DFT results

crystal  space group  case  method  remark  result
MgYRu  Cmcm  (010) facet, 4.5 Å thin film  PBEsol  -  average distance from each atom to its closest neighbor 2.726 angstrom; separation of the film's two opposite outermost atomic planes 2.928 angstrom; shortest interatomic distance 2.471 angstrom
hexagonal InGaO$_{3}$  -  +1.6% strain along the [0001] axis, no transverse cell relaxation  PBEsol  -  average distance from each atom to its closest neighbor 2.005 angstrom; shortest Ga–X distance (X in the first shell) 1.922 angstrom; longest Ga bond length in the first coordination shell 1.989 angstrom
HfNbN$_{2}$  P$\bar{6}$m2  at the lattice parameters of HfWN$_{2}$  PBEsol  -  average distance from each atom to its closest neighbor 2.215 angstrom; ⟨d⟩ from the Nb site to its 6 NNs 2.199 angstrom
CaPd$_{2}$Si$_{2}$  I4/mmm  at the lattice parameters of CaNi$_{2}$Si$_{2}$  PBEsol  -  average distance from each atom to its closest neighbor 2.430 angstrom; ⟨d⟩ from the Pd site to its 4 NNs 2.356 angstrom
ZnSe (zinc selenide)  -  at the lattice parameters of ZnS  PBEsol  -  average distance from each atom to its closest neighbor 2.317 angstrom; ⟨d⟩ from the Se site to its 4 NNs 2.317 angstrom
Li$_{2}$MnCoAs$_{2}$  P$\bar{4}$m2  (001) facet, 12.4 Å thin film  PBE  doubtful  average distance from each atom to its closest neighbor 2.512 angstrom; separation of the film's two opposite outermost atomic planes 10.23 angstrom; shortest interatomic distance 2.405 angstrom
brucite (MgH$_{2}$O$_{2}$)  -  shear strain of +2.4% between the [11$\bar{2}$0] and [1$\bar{1}$00] directions  r²SCAN+D3(BJ)  -  average distance from each atom to its closest neighbor 1.184 angstrom; shortest H–X distance (X in the first shell) 0.963 angstrom; longest H bond length in the first coordination shell 0.963 angstrom
TaSiC2  R3m  (11-20) surface, 6.4 Å film  PBE  -  average distance from each atom to its closest neighbor 1.894 angstrom; separation of the film's two opposite outermost atomic planes 4.885 angstrom; shortest interatomic distance 1.800 angstrom
HfPt$_{2}$Sn  Fm$\bar{3}$m  at the lattice parameters of HfNi$_{2}$Sn  r²SCAN  -  average distance from each atom to its closest neighbor 2.694 angstrom; ⟨d⟩ from the Pt site to its 8 NNs 2.694 angstrom
RbYS$_{2}$  R$\bar{3}$m  +1.6% (0001) biaxial strain, out-of-plane dimension fixed  PBEsol  -  average distance from each atom to its closest neighbor 2.903 angstrom; shortest S–X distance (X in the first shell) 2.765 angstrom; longest S bond length in the first coordination shell 2.765 angstrom
TiRhAl$_{2}$  P$\bar{6}$m2  at the lattice parameters of TiAgAl$_{2}$  PBEsol  -  average distance from each atom to its closest neighbor 2.672 angstrom; ⟨d⟩ from the Rh site to its 12 NNs 2.744 angstrom
PbTe (lead telluride)  -  (010) slab, ~8 Å thick, outermost Te replaced by Se  PBEsol  -  average distance from each atom to its closest neighbor 3.001 angstrom; thickness between the outermost atoms 5.706 angstrom; distance from a substituted site to the nearest host atom in the film 2.986 angstrom